Calculated properties

HSE06 predicts that C2H8Cl3CuN in C2/c has a calculated Eg^dir of 2.88 eV. HSE06 gives calcite-type iron(III) borate a calculated Eg^dir of 3.67 eV. HSE06 gives Cs2AgCrCl6 in Fm-3m a calculated Eg^dir of 3.30 eV. HSE06 predicts that rhombohedral Li2TaNbIr2Ga2 in R3m has a calculated Eg^dir of 1.38 eV and a calculated fundamental gap including spin–orbit effects of 1.19 eV. HSE06 predicts that InAl3P4 in P-43m has a calculated Eg^dir of 2.40 eV and a calculated fundamental gap including spin–orbit effects of 2.35 eV. HSE06 predicts that Na3AgMo2O8 in R-3m has a calculated Eg^dir of 4.37 eV and a calculated fundamental gap including spin–orbit effects of 4.24 eV. HSE06 with spin-orbit coupling predicts that monoclinic NaBa2Cu3S5 in C2/m (r²SCAN-relaxed geometry) has a calculated Eg^dir of 2.05 eV. HSE06 predicts that orthorhombic Ba2MgAsP in Cmc21 has a calculated Eg^dir of 1.83 eV and a calculated fundamental gap including spin–orbit effects of 1.57 eV.